ordered Ba₀.₅Sr₀.₂₅Ca₀.₂₅ (space group P2/m, #10); r²SCAN; distance to the convex hull: 26 meV/atom; cohesive energy per atom: 1.98 eV per atom; density of states at the Fermi level: 1.06 per eV per atom; band value of the electronic specific heat coefficient: 2.50 mJ/(mol K²); crystal density: 2.91 g/cm³